rev-vdW-DF2 gives ZnIn2S4 in P63mc a unit-cell volume of 323.9 Å³, a number of formula units Z of 2 and a volume per atom of 23.14 Å³.
PBEsol predicts that 211 MAX phase Nb2AlC has a cell volume of 114.4 Å³ and a number of atoms in the cell of 8.
r2SCAN+U gives Al2RuVO6 in P1, no. 1 a conventional cell volume of 93.50 Å³ and a number of formula units Z of 1.
PET-OMat-S+D3(BJ) (machine-learned potential) predicts that NbF5 in I4/m has a conventional cell volume of 178.7 Å³ and a number of formula units Z of 2.
PBE predicts that Ni4Au2Ge7 in C2/m, no. 12 has a cell volume of 419.9 Å³ and a number of formula units Z of 2.
GFN1-xTB (tight binding) gives Zr3TaS8 in P2/m, no. 10 (remark: doubtful: it relaxed to a cell whose proportions differ from the given one's by over 8%) a volume of the conventional unit cell (12 atoms) of 238.0 Å³ and a volume per atom of 19.84 Å³.
PBE0 gives Al2SnO5 in Cmcm, no. 63 a unit-cell volume of 348.8 Å³ and a number of atoms in the cell of 32.
r2SCAN+U predicts that CaMn2SnO6 in R3, no. 146 has a unit-cell volume (hexagonal axes) of 348.9 Å³, a number of atoms in the cell of 30 and a volume per atom of 11.63 Å³.
PBEsol gives La4CuAg5 in Amm2, no. 38 a unit-cell volume (20 atoms) of 487.7 Å³.
Stillinger-Weber (force field) predicts that CdHg3Te4 in P-43m, no. 215 has a conventional cell volume of 270.1 Å³ and a number of formula units Z of 1.
PBE predicts that lautite (CuAsS) in Pnma has a cell volume V of 241.0 Å³, a number of formula units Z of 4 and a volume per atom of 20.09 Å³.
HSE06 predicts that Ca4La3YIr4Zn4 in C2, no. 5 has a volume of the conventional unit cell (32 atoms) of 784.3 Å³ and a volume per atom of 24.51 Å³.